According to PBEsol+DMFT, IrPdSi [F4̄3m] (remark: doubtful: differences from other cells or methods may come from unequal k-meshes, smearings or other settings) has a Sommerfeld coefficient γ of 2.622 mJ/(mol K²). At the r²SCAN+rVV10 level, MnTe₂S₆ [C2/m] shows a vibrational entropy at 50 K of 35.1 J/(mol K), a vibrational entropy at 100 K of 95.4 J/(mol K), a vibrational entropy at 200 K of 206.1 J/(mol K), a vibrational entropy at 298 K of 285.3 J/(mol K), a vibrational entropy at 600 K of 434.7 J/(mol K) and a vibrational entropy at 1000 K of 548.1 J/(mol K).